DFT results

We ran GGA-PBEsol on CuSnBi (F-43m) (remark: doubtful: differences from other cells or methods may come from unequal k-meshes, smearings or other settings) and found that its mean linear thermal expansion coefficient at 300 K is 18.60 10⁻⁶/K, its mean Grüneisen parameter at 300 K is 2.290, its heat capacity at constant pressure at 300 K is 76.38 J/(mol K) and its entropy at 298.15 K is 145.86 J/(mol K).

When Ni2SnBi (Pmmn) is calculated with r²SCAN, the energy above hull is 42 meV/atom, the cohesive energy is 3.81 eV/atom, the states at Fermi level is 0.56 per eV per atom, the unenhanced Sommerfeld coefficient is 5.28 mJ/(mol K²), the density is 10.25 g/cm³ and the formation energy with spin-orbit coupling is -0.060 eV/atom.

When Mo3C2P (R32) is calculated with GGA-PBEsol, the mean linear thermal expansion coefficient at 300 K is 4.637 10⁻⁶/K, the mean Grüneisen parameter at 300 K is 1.526, the heat capacity at constant pressure at 300 K is 116.16 J/(mol K) and the entropy at 298.15 K is 99.18 J/(mol K).

We ran PBEsol+DMFT on the (100) surface of Ni2SeTe2 (P-1) (10.9 Å film) and found that its electronic heat capacity coefficient γ is 6.185 mJ/(mol K²).

When Pd5PtAl2 (Pbam) is calculated with r²SCAN, the energy above hull is 50 meV/atom, the cohesive energy is 4.79 eV/atom, the states at Fermi level is 0.75 per eV per atom, the unenhanced Sommerfeld coefficient is 14.16 mJ/(mol K²), the density is 11.15 g/cm³ and the formation energy with spin-orbit coupling is -0.618 eV/atom.

When Ba2H3I (P-3m1) is calculated with r²SCAN, the vibrational entropy (50 K) is 34.2 J/(mol K), the vibrational entropy (100 K) is 76.2 J/(mol K), the vibrational entropy (200 K) is 129.6 J/(mol K), the vibrational entropy (298 K) is 167.4 J/(mol K), the vibrational entropy (600 K) is 251.4 J/(mol K) and the vibrational entropy (1000 K) is 322.2 J/(mol K).

When SrLaY2Fe (P4/mmm) is calculated with r²SCAN, the energy above hull is 193 meV/atom, the cohesive energy is 3.54 eV/atom, the states at Fermi level is 0.81 per eV per atom, the unenhanced Sommerfeld coefficient is 9.50 mJ/(mol K²) and the density is 4.48 g/cm³.

We ran r²SCAN on Ni4FeS4 (I-42m) and found that its energy above hull is 56 meV/atom, its cohesive energy is 4.31 eV/atom, its states at Fermi level is 0.60 per eV per atom, its unenhanced Sommerfeld coefficient is 12.69 mJ/(mol K²) and its density is 5.17 g/cm³.

When Pr2Ni2O3N (Fmmm) is calculated with PBEsol+DMFT, the electronic heat capacity coefficient γ is 15.456 mJ/(mol K²).

When NbVSb4 (Cm) is calculated with PBEsol+DMFT, the electronic heat capacity coefficient γ is 2.772 mJ/(mol K²).

We ran r²SCAN on Ca3AgIn3 (C2/m) and found that its energy above hull is 43 meV/atom, its cohesive energy is 2.82 eV/atom, its states at Fermi level is 0.47 per eV per atom, its unenhanced Sommerfeld coefficient is 7.77 mJ/(mol K²) and its density is 4.83 g/cm³.

We ran PBEsol+DMFT on VHf3S4Te4 (P3m1) and found that its electronic heat capacity coefficient γ is 20.89 mJ/(mol K²).

When Ba4Ir (I41/amd) is calculated with r²SCAN, the energy above hull is 28 meV/atom, the cohesive energy is 3.24 eV/atom, the states at Fermi level is 0.86 per eV per atom, the unenhanced Sommerfeld coefficient is 10.10 mJ/(mol K²), the density is 5.13 g/cm³ and the formation energy with spin-orbit coupling is -0.161 eV/atom.

When Sr2Rh3Zn (R-3m) is calculated with PBEsol+DMFT, the electronic heat capacity coefficient γ is 9.078 mJ/(mol K²).

When LiMoOsAl (F-43m) (+1.2% biaxial strain in the (001) plane) is calculated with PBEsol+DMFT, the electronic heat capacity coefficient γ is 0.904 mJ/(mol K²).

We ran r²SCAN on SrAg5Sn2 (Immm) and found that its energy above hull is 86 meV/atom, its cohesive energy is 2.99 eV/atom, its states at Fermi level is 0.38 per eV per atom, its unenhanced Sommerfeld coefficient is 7.12 mJ/(mol K²), its density is 7.81 g/cm³ and its formation energy with spin-orbit coupling is -0.152 eV/atom.